Within PET-MAD-S 1.6+D3(BJ) (machine-learned potential), ZrTiPt2Si2 (Pmn21) is found to have a unit cell volume of 184.3 Å³ and a number of formula units Z of 2.
Within HISS, MgHg3SeTe2S (Pm) is found to have a unit cell volume of 242.0 Å³ and a number of atoms in the cell of 8.
Co2Ni3Cu2 (R3m) was studied in MACE-MPA-0 (machine-learned potential), where its unit cell volume (hexagonal axes) equals 234.9 Å³, its number of formula units Z equals 3 and its volume per atom equals 11.19 Å³.
Within r2SCAN meta-GGA, half-Heusler ZrIrAs (F-43m) is found to have a unit cell volume of 229.6 Å³ and a number of formula units Z of 4.
Within r2SCAN+U+rVV10, Cs2CoBr4 (P21/m) is found to have a unit cell volume (Z = 2) of 517.9 Å³.
Within HSE06 hybrid DFT, Sc2YGaN4 (C2/m) is found to have a unit cell volume of 187.5 Å³ and a number of atoms in the cell of 16.
Within r2SCAN meta-GGA, SnSi3Ge4 (P-43m) is found to have a unit cell volume of 184.6 Å³, a number of formula units Z of 1 and a volume per atom of 23.07 Å³.
ZrTa2C3 (Immm) was studied in PET-MAD-S 1.6 (machine-learned potential), where its unit cell volume (Z = 2) equals 140.6 Å³ and its volume per atom equals 11.72 Å³.
Within PET-OMat-S (machine-learned potential), CaMn2O5 (Pmmn) is found to have a unit cell volume (16 atoms) of 200.6 Å³ and a volume per atom of 12.54 Å³.
Within DFT (PBEsol), GeSnPAs (I212121) is found to have a unit cell volume of 367.0 Å³ and a number of formula units Z of 4.
Ba6Pd2Zn (P-31m) was studied in r2SCAN meta-GGA, where its unit cell volume (Z = 1) equals 428.2 Å³.
PbTe (P63/mmc) was studied in r2SCAN+rVV10, where its unit cell volume (4 atoms) equals 138.8 Å³.
NbW3 (Immm) was studied in MACE-MPA-0 (machine-learned potential), where its unit cell volume (16 atoms) equals 264.3 Å³.
Within r2SCAN+rVV10, TaOBr2 (C2/m) is found to have a unit cell volume (Z = 4) of 361.4 Å³.
Within r2SCAN meta-GGA, Ru5Ni (R32) is found to have a unit cell volume (hexagonal axes, 18 atoms) of 234.8 Å³ and a volume per atom of 13.05 Å³.
Sr8SiGe3O16 (P1) was studied in rigid-ion Morse (force field), where its unit cell volume equals 429.2 Å³, its number of formula units Z equals 1 and its volume per atom equals 15.33 Å³.
Within r2SCANh, YMg5Al9C10 (P1) is found to have a unit cell volume (Z = 1) of 296.5 Å³ and a volume per atom of 11.86 Å³.
VMo3 (Immm) was studied in r2SCAN+SOC, where its unit cell volume (Z = 2) equals 120.0 Å³.
Within DFT (PBEsol), CaLaAlSn (Amm2) is found to have a unit cell volume (8 atoms) of 233.2 Å³.
Within MACE-MPA-0 (machine-learned potential), RuNbO4 (Cmmm) is found to have a unit cell volume (12 atoms) of 140.0 Å³.
VFe2Pt9 (P4/mmm) was studied in r2SCAN meta-GGA, where its unit cell volume (Z = 1) equals 176.4 Å³.
Within DFT (PBEsol), Ge2SiN4 (Pm) is found to have a unit cell volume of 163.9 Å³ and a number of formula units Z of 2.
Within r2SCAN meta-GGA, LiCa3SbO6 (R-3c) is found to have a unit cell volume (hexagonal axes) of 826.3 Å³ and a number of atoms in the cell of 66.
Within AM05, RuRhGaGe (F-43m) is found to have a unit cell volume (Z = 4) of 215.4 Å³.
Within r2SCAN+rVV10, K2Na(BF4)3 (P213) is found to have a unit cell volume (72 atoms) of 1063 Å³ and a volume per atom of 14.77 Å³.
Within MACE-MPA-0 (machine-learned potential), CrCo5Al4 (P4/mmm) is found to have a unit cell volume of 115.7 Å³ and a number of atoms in the cell of 10.
FeAl (Pm-3m) was studied in r2SCAN meta-GGA, where its unit cell volume equals 23.13 Å³, its number of atoms in the cell equals 2 and its volume per atom equals 11.57 Å³.
Within HSE06 hybrid DFT, Lu3TaO7 (C2221) is found to have a unit cell volume of 565.0 Å³, a number of formula units Z of 4 and a volume per atom of 12.84 Å³.
Cd3BeS3Te (R3m) was studied in r2SCAN meta-GGA, where its unit cell volume (hexagonal axes) equals 584.0 Å³ and its number of atoms in the cell equals 24.
CdSe (P63/mmc) was studied in DFT (PBEsol), where its unit cell volume (4 atoms) equals 90.15 Å³ and its volume per atom equals 22.54 Å³.
ZrMoSnS6 (Cm) was studied in rev-vdW-DF2, where its unit cell volume (18 atoms) equals 377.7 Å³.
Sr2ZrTiO6 (I4/m) was studied in MACE-MPA-0 (machine-learned potential), where its unit cell volume (20 atoms) equals 266.3 Å³.